{"formula": "ordered TiGe1.5Si0.5", "sg": "#51", "xc": "r²SCAN", "Δa/a (%) per 1% ΔV/V": 0.23, "percent change in lattice parameter b per 1% change in volume": 0.28, "per cent change in c-axis length for a unit-cell volume change of 1 per cent": 0.49}